DFT results

Within HSE06, on the structure from r2SCAN, of the electrons alone, at long wavelengths, Zn2Te3O8 (C2/c) is found to have an optical birefringence from the HSE06 hybrid functional of 0.239 and a n_HSE06 of 1.962.